First-principles data

formula	space group	method	volume [Å³/atom]
monoclinic HgIn2Se3Br2	C2	r2SCAN+rVV10	30.5